Calculated properties

ZrTaN in P4/nmm by isotropic Eliashberg theory in PBEsol => superconducting transition temperature from isotropic Eliashberg theory 1.0 K
scandium titanium nitride ScTi2N2 in C2/m, no. 12, spin-orbit: if heavy by isotropic Eliashberg theory in r2SCAN => superconducting transition temperature from isotropic Eliashberg theory 0.7 K
scandium zirconium nitride ScZrN2 in R-3m, no. 166 by isotropic Eliashberg theory in PBEsol => superconducting transition temperature from isotropic Eliashberg theory 2.0 K
Ti-Mo compound TiMo2 in P-3m1, no. 164, spin-orbit: if heavy by isotropic Eliashberg theory in r2SCAN => superconducting transition temperature from isotropic Eliashberg theory 1.8 K